Calculated properties

r2SCAN gives triclinic Ag2F5 [P-1, triclinic] (absolute temperature 300 K) a lattice thermal conductivity of 1.2 W m-1 K-1, a lattice contribution to thermal conductivity in the isotopically pure limit of 1.2 W m-1 K-1, a phonon thermal conductivity κph in grains of size 100 nm of 1.2 W m-1 K-1, a lattice thermal diffusivity αL of 0.46 mm²/s, a volumetric heat capacity at constant volume of 2.58 MJ/(m³ K) and a heat-capacity-weighted relative anharmonic linewidth (% of phonon frequency) of 6.1. r²SCAN+U predicts that rhombohedral BaNiMo2O8 [R-3, rhombohedral] (absolute temperature 300 K) has a lattice contribution to the thermal conductivity parallel to a of 1.9 W m-1 K-1, a b-direction phonon thermal conductivity kph of 1.9 W m-1 K-1 and a κL,c of 1.3 W m-1 K-1. r²SCAN+rVV10 gives monoclinic EuPSe3 [P21/c, monoclinic] (absolute temperature 300 K) a lattice contribution to the thermal conductivity parallel to a of 1.1 W m-1 K-1, a b-direction phonon thermal conductivity kph of 1.1 W m-1 K-1 and a κL,c of 1.3 W m-1 K-1. r2SCAN predicts that Sr2Mn3Sb2O2 [I4/mmm] (at 600 K) (remark: metallic, and in good metals electrons carry most of the heat; the lattice part leaves out scattering by electrons, so may be too high) has a lattice contribution to the thermal conductivity parallel to a of 1.8 W m-1 K-1, a b-direction phonon thermal conductivity kph of 1.8 W m-1 K-1 and a κL,c of 0.96 W m-1 K-1. r2SCAN predicts that monoclinic SbO2F [C2/c, monoclinic] (absolute temperature 600 K) has a lattice contribution to the thermal conductivity parallel to a of 8.4 W m-1 K-1, a b-direction phonon thermal conductivity kph of 8.1 W m-1 K-1 and a κL,c of 12 W m-1 K-1. r2SCAN predicts that triclinic BaSc2(P2O7)2 [P-1, triclinic] (absolute temperature 600 K) has a lattice contribution to the thermal conductivity parallel to a of 1.5 W m-1 K-1, a b-direction phonon thermal conductivity kph of 1.4 W m-1 K-1 and a κL,c of 1.6 W m-1 K-1. r²SCAN+rVV10 gives hexagonal K6MnTe4 [P63mc, hexagonal] (absolute temperature 300 K) a lattice thermal conductivity of 0.67 W m-1 K-1, a lattice contribution to thermal conductivity in the isotopically pure limit of 0.68 W m-1 K-1, a phonon thermal conductivity κph in grains of size 100 nm of 0.54 W m-1 K-1, a lattice thermal diffusivity αL of 0.64 mm²/s, a volumetric heat capacity at constant volume of 1.05 MJ/(m³ K) and a heat-capacity-weighted relative anharmonic linewidth (% of phonon frequency) of 3.2. r2SCAN gives NaCaAsO4 [Pnma] (at 600 K) a lattice thermal conductivity of 2.0 W m-1 K-1, a lattice contribution to thermal conductivity in the isotopically pure limit of 2.0 W m-1 K-1, a phonon thermal conductivity κph in grains of size 100 nm of 1.8 W m-1 K-1, a lattice thermal diffusivity αL of 0.75 mm²/s, a volumetric heat capacity at constant volume of 2.68 MJ/(m³ K) and a heat-capacity-weighted relative anharmonic linewidth (% of phonon frequency) of 5.9.